With MACE-MPA-0 (machine-learned potential), we obtain for SnSe2 (stannic selenide) (#205) a unit-cell volume of 363.4 Å³ and a number of atoms in the cell of 12.